CoTa₃Se₆ (space group P6₃22)
functional: r2SCAN
unit cell volume (Z = 2): 397.6 Å³